| Crystal | Symmetry | Method | Remark | Result |
|---|---|---|---|---|
| titanium beryllium silicide (TiBeSi) | Pnma | r²SCAN | - | volume of the unit cell 147.1 Å³; number of formula units Z 4 |
| manganese monoboride | I41/amd | r²SCAN | - | unit cell volume (16 atoms) 134.2 Å³ |
| selenium disulphide | C2 | rev-vdW-DF2 | doubtful: it relaxed to a cell whose proportions differ from the given one's by over 8% | volume of the conventional unit cell 146.0 Å³; number of atoms in the cell 6 |
| Nb5Co | Cmmm | r²SCAN | - | unit cell volume (12 atoms) 199.3 Å³; volume per atom 16.61 Å³ |
| NbW | Cmmm | PET-OMat-S (machine-learned potential) | - | unit-cell volume (4 atoms) 68.34 Å³ |
| intermetallic BaHfBi2 | R-3m | r²SCAN | - | conventional cell volume (hexagonal axes, Z = 3) 411.1 Å³ |
| α-Ti | P63/mmc | GGA-PBE | - | volume of the conventional unit cell (2 atoms) 34.59 Å³ |
| intermetallic Ta2Fe | I4/mmm | r²SCAN | - | volume of the unit cell 94.56 Å³; number of formula units Z 2; volume per atom 15.76 Å³ |
| α-Al2O3 | R-3c | r²SCAN | - | unit cell volume (hexagonal axes) 255.0 Å³; number of atoms in the cell 30 |
| ScPt6Ag | P4/mmm | r²SCAN | - | unit cell volume 125.7 Å³; number of formula units Z 1; volume per atom 15.71 Å³ |
| Heusler Fe2MnAl | Fm-3m | revTPSS | - | conventional cell volume 175.5 Å³; number of atoms in the cell 16 |
| intermetallic Al2Ir | P4/mmm | PET-OMAD-S (machine-learned potential) | - | unit cell volume (3 atoms) 50.59 Å³ |
| PdSiTe | Pca21 | r²SCAN | - | cell volume (Z = 4) 242.7 Å³ |
| Ru2YBP | Cmcm | GGA-PBEsol | - | cell volume (20 atoms) 293.8 Å³; volume per atom 14.69 Å³ |
| intermetallic VRh | Cmmm | r²SCAN | - | unit cell volume (Z = 4) 107.4 Å³ |
| KTlS2H2 | I4/m | r²SCAN | - | cell volume (24 atoms) 508.3 Å³ |
| Pb3Hg2Te5 | R-3m | GGA-PBEsol | - | cell volume V (hexagonal axes) 922.7 Å³; number of atoms in the cell 30; volume per atom 30.76 Å³ |
| intermetallic HfZrOsCo | F-43m | MACE-MPA-0 (machine-learned potential) | - | unit-cell volume 271.7 Å³; number of formula units Z 4 |
| intermetallic CuAg14Sn | Pmmm | r²SCAN | - | volume of the unit cell (Z = 2) 556.2 Å³ |
| strontium copper arsenide (SrCuAs) | P63/mmc | r²SCAN | - | unit-cell volume (6 atoms) 133.8 Å³ |
| VMoF7 | Imma | r²SCAN+U | - | unit-cell volume 557.3 Å³; number of formula units Z 4; volume per atom 15.48 Å³ |
| thorium ruthenium boride (ThRu3B2) | P6/mmm | r²SCAN | - | unit cell volume 81.00 Å³; number of atoms in the cell 6 |
| titanium gallium germanide (Ti2GaGe3) | Amm2 | HSE06 | - | volume of the unit cell (Z = 2) 188.6 Å³; volume per atom 15.72 Å³ |
| SiH3I | Pmn21 | HSE06+D3 | - | volume of the unit cell 219.3 Å³; number of formula units Z 2 |